[DFT-PBEsol] cubic Ti4Pt4SnPb3 [P-43m, #215]: unit cell volume (Z = 1) = 242.0 Å³, volume per atom = 20.16 Å³